Calculated properties

CsCeCr<sub>2</sub>O<sub>8</sub> (space group C2/m) by r2SCAN+U => net spin moment 0.1 μ_B/atom
Ba<sub>3</sub>Bi<sub>2</sub>TeO<sub>9</sub> (space group P-3c1) by r2SCAN => net spin moment 0.0 μ_B/atom
MoCoPt<sub>2</sub> (space group Pmm2), spins up-up-down-down by r2SCAN => net spin moment 0.0 μ_B/atom
chromium sulfide chloride, sheet, two layers, parallel, Cl over Cr by TM (remark: doubtful) => net spin moment 0.0 μ_B/atom
PbCrSeO<sub>6</sub> (space group C2) by r2SCAN => net spin moment 0.0 μ_B/atom
LiCe<sub>2</sub>CuO<sub>2</sub>Te<sub>2</sub> (space group P-4m2) by r2SCAN => net spin moment 0.0 μ_B/atom
Cs<sub>2</sub>LiTaO<sub>4</sub> (space group Cmc2<sub>1</sub>) by r2SCAN => net spin moment 0.0 μ_B/atom
Cs<sub>2</sub>CaHgF<sub>6</sub> (space group Fm-3m) by r2SCAN+rVV10 => net spin moment 0.0 μ_B/atom